Computed values

r²SCAN+rVV10 run on NaAcPo2 (R-3m) finished: rms vibrational amplitude of sodium along a single axis at T = 298 K = 0.175 Å, rms vibrational amplitude of actinium along a single axis at T = 298 K = 0.119 Å, rms vibrational amplitude of polonium along a single axis at T = 298 K = 0.122 Å
DFT-r2SCAN run on tetragonal Ba2TaO4 (I4/mmm, #139) finished: rms vibrational amplitude of barium along a single axis at T = 298 K = 0.082 Å, rms vibrational amplitude of tantalum along a single axis at T = 298 K = 0.057 Å, rms vibrational amplitude of oxygen along a single axis at T = 298 K = 0.087 Å
DFT-r2SCAN run on half-Heusler VRuSb finished: rms vibrational amplitude of vanadium along a single axis at T = 298 K = 0.070 Å, rms vibrational amplitude of ruthenium along a single axis at T = 298 K = 0.068 Å, rms vibrational amplitude of antimony along a single axis at T = 298 K = 0.070 Å
DFT-r2SCAN run on hexagonal ZrMn6Ge6 (P6/mmm, #191) finished: rms vibrational amplitude of zirconium along a single axis at T = 298 K = 0.067 Å, rms vibrational amplitude of manganese along a single axis at T = 298 K = 0.062 Å, rms vibrational amplitude of germanium along a single axis at T = 298 K = 0.071 Å
DFT-r2SCAN run on tetragonal MgPt5As (P4/mmm, #123) finished: rms vibrational amplitude of magnesium along a single axis at T = 298 K = 0.083 Å, rms vibrational amplitude of platinum along a single axis at T = 298 K = 0.070 Å, rms vibrational amplitude of arsenic along a single axis at T = 298 K = 0.070 Å
DFT-r2SCAN run on tetragonal Ag5(PO4)Se (P4/nmm, #129) finished: rms vibrational amplitude of silver along a single axis at T = 298 K = 0.134 Å, rms vibrational amplitude of phosphorus along a single axis at T = 298 K = 0.091 Å, rms vibrational amplitude of oxygen along a single axis at T = 298 K = 0.111 Å, rms vibrational amplitude of selenium along a single axis at T = 298 K = 0.107 Å
DFT-r2SCAN run on rhombohedral aluminium monoxycarbide (R-3m, #166) finished: rms vibrational amplitude of aluminum along a single axis at T = 298 K = 0.060 Å, rms vibrational amplitude of carbon along a single axis at T = 298 K = 0.060 Å, rms vibrational amplitude of oxygen along a single axis at T = 298 K = 0.066 Å
r²SCAN+U run on monoclinic YTiO3 (Cc, #9) finished: rms vibrational amplitude of yttrium along a single axis at T = 298 K = 0.064 Å, rms vibrational amplitude of titanium along a single axis at T = 298 K = 0.069 Å, rms vibrational amplitude of oxygen along a single axis at T = 298 K = 0.075 Å
r²SCAN+rVV10 run on HfSe2 (R-3m) finished: rms vibrational amplitude of hafnium along a single axis at T = 298 K = 0.103 Å, rms vibrational amplitude of selenium along a single axis at T = 298 K = 0.098 Å
DFT-r2SCAN run on tetragonal lithium iodate (P42/n, #86) finished: rms vibrational amplitude of lithium along a single axis at T = 298 K = 0.150 Å, rms vibrational amplitude of iodine along a single axis at T = 298 K = 0.119 Å, rms vibrational amplitude of oxygen along a single axis at T = 298 K = 0.161 Å
DFT-r2SCAN run on orthorhombic copper disulphide (Pnnm, #58) finished: rms vibrational amplitude of copper along a single axis at T = 298 K = 0.109 Å, rms vibrational amplitude of sulfur along a single axis at T = 298 K = 0.094 Å
DFT-r2SCAN run on hexagonal LaRu3B2 (P6/mmm, #191) finished: rms vibrational amplitude of lanthanum along a single axis at T = 298 K = 0.111 Å, rms vibrational amplitude of ruthenium along a single axis at T = 298 K = 0.065 Å, rms vibrational amplitude of boron along a single axis at T = 298 K = 0.075 Å